Formula & Symmetry & Case & Method & Remark & Result \\
\hline
MgTa$_{2}$N$_{4}$ & Cmcm & hydrogen interstitial (H$_\text{i}$) & a hydrogen-like model (on r2SCAN's band mass) & a hydrogen-like estimate & E$_{C}$ − E$_{D}$ (DD-RSH-CAM) 0.00 eV; distance of the deepest charge transition level from the closer band edge, calculated with DD-RSH-CAM 0.00 eV \\
MgHf$_{2}$Ga$_{9}$ & P4/mmm & - & r²SCAN & - & Hf 5d projected DOS at the Fermi level (states/eV per Hf atom) 0.61; Ga 4s projected DOS at the Fermi level (states/eV per Ga atom) 0.11; Ga 4p projected DOS at the Fermi level (states/eV per Ga atom) 0.24 \\
Sr$_{2}$AuZn$_{4}$Ga$_{3}$ & P$\bar{4}$m2 & - & r²SCAN & - & interband ε$_{2}$ at 0.5 eV 92; interband ε$_{2}$ at 0.75 eV 42; interband ε$_{2}$ at 1 eV 32; interband ε$_{2}$ at 1.25 eV 23; interband ε$_{2}$ at 1.5 eV 19; interband ε$_{2}$ at 2 eV 19 \\
TiCo2 & P63/mmc & - & r²SCAN & - & Ti 3d orbital occupancy per atom 2.9; centroid of the occupied Ti 3d PDOS (E$_{F}$ = 0) -2.19 eV; Co 3d orbital occupancy per atom 7.8; centroid of the occupied Co 3d PDOS (E$_{F}$ = 0) -2.85 eV \\
Ba7Ge3N2 & Cmmm & - & r²SCAN & - & total magnetic moment per atom 0.00 Bohr magnetons per atom \\
SrAlF$_{6}$ & Fm$\bar{3}$m & - & r²SCAN & - & theoretical band-gap energy 0.00 eV \\
TlCrBr$_{2}$F & P4/mmm & - & r2SCAN+U+rVV10 & - & plasma energy ħω_p 0.89 eV; Fermi velocity v$_{F}$ (rms) 2.78 ×10⁵ m/s; interconnect figure of merit ρλ 177 ×10⁻¹⁶ Ω m²; lowest Drude plasma frequency 0.08 eV; largest principal value of ω$_{p}$ 1.09 eV; resistivity × MFP along the best axis 118 ×10⁻¹⁶ Ω m² \\
ordered TaIrSn$_{0.5}$Ge$_{0.5}$ & Pm & - & r²SCAN & - & Sn 5p orbital occupancy per atom 3.0; occupied Sn 5p band centre relative to the VBM -3.11 eV; Ge 4s orbital occupancy per atom 1.4; occupied Ge 4s band centre relative to the VBM -8.88 eV; Ge 4p orbital occupancy per atom 3.0; occupied Ge 4p band centre relative to the VBM -3.16 eV \\
Ca3Y2UN6 & C2/m & - & r2SCAN shifted to the HSE06 gap & - & direct-transition absorption onset at α = 1 × 10⁴ cm⁻¹ 2.84 eV; theoretical optical absorption onset relative to E$_{g}$ 0.06 eV; direct-transition absorption onset at α = 10 × 10⁴ cm⁻¹ 3.05 eV; direct contribution to the absorption coefficient at 589 nm 0.00 per μm; photovoltaic efficiency limit of a 0.5 μm film from direct optical transitions 6.3 % \\
BaMg2AgAu & I4mm & - & r²SCAN & - & volume-normalised absorption cross-section of a small spherical particle in water over 400–700 nm 27 μm²/μm³; volume-normalised absorption cross-section of a small spherical particle in water over 700–1350 nm 3.7 μm²/μm³ \\
FrGdZnSe$_{3}$ & Cmcm & - & r2SCAN+rVV10 & - & minimum Zn–Se interatomic distance 2.43 Å; minimum Gd–Se interatomic distance 2.88 Å; minimum Fr–Se interatomic distance 3.68 Å \\
monoclinic K$_{3}$RbTe$_{6}$U$_{2}$ & C2/m & - & r2SCAN+rVV10 & - & volume per atom 38.1 Å³/atom \\